formula	symmetry	theory	result
ScRhSb	Pnma	r2SCAN	unit cell volume 230.5 Å³; number of formula units Z 4
AuNdOS	P4/nmm, #129	PBEsol	unit cell volume (Z = 2) 135.3 Å³